Simulation summary

Calculations on the (0001) surface of Tl2O (R-3m) with HSE06, as a correction to r2SCAN+rVV10 yield a surface IP_HSE06 of 4.92 eV and a depth of the HSE06 conduction band minimum below the vacuum level of 3.85 eV. With HSE06, as a correction to r2SCAN+rVV10, we obtain for As₂Cs₆Se₇(001) surface (P2₁, monoclinic) (remark: from the mean of two faces 0.6 eV apart; about 0.6 eV more on a face of like energy) a surface IP_HSE06 of 3.70 eV and a surface hybrid-functional (HSE06) electron affinity at the most stable facet of 1.79 eV. Calculations on the (001) surface of Ba2SbH (P4/nmm) (against: InP) with HSE06, as a correction to r2SCAN+rVV10 yield a surface IP_HSE06 of 2.69 eV and a depth of the HSE06 conduction band minimum below the vacuum level of 1.50 eV. Calculations on O₁₁Sb₄Ta₂(001) surface (P1̄, triclinic) with HSE06, as a correction to r2SCAN yield a surface IP_HSE06 of 5.36 eV and a depth of the HSE06 conduction band minimum below the vacuum level of 1.49 eV. Calculations on GeRb₂Te₄Zn(100) surface (I4̄2m, tetragonal) with HSE06, as a correction to r2SCAN+rVV10 yield a surface IP_HSE06 of 5.52 eV and a depth of the HSE06 conduction band minimum below the vacuum level of 4.40 eV.